Compound; Space group; Method; V(300 K) from r2SCAN with phonon contributions [Å^3/atom]
BeBO3; P2_1/c, monoclinic; r2SCAN, at 300 K with vibrations; 10.63
Cu3Li; Pm-3m, cubic; r2SCAN, at 300 K with vibrations; 11.76
MnPd2; Pnma; r2SCAN, at 300 K with vibrations; 15.04
AlHf2N MAX phase; -; r2SCAN+rVV10, at 300 K with vibrations; 15.65
Na19Sm13Bi8O40; P1; r2SCAN+rVV10, at 300 K with vibrations; 14.99